First-principles data

Crystal	Space group	Functional	Mean energy of a set of vacancies [eV]
Hf2Mn	#227	r²SCAN	1.43
Sc2MgCu2	P4/mbm	r²SCAN	1.64
Fe3Ni13	P-6m2	r²SCAN	1.44
Zr6Pd7Ga16	#225	r²SCAN	0.47
NbCoAl	#63	r²SCAN	2.62
MnCo3Ge2	#164	r²SCAN	0.45
Ta2MnAl3	#194	r2SCAN+rVV10	1.97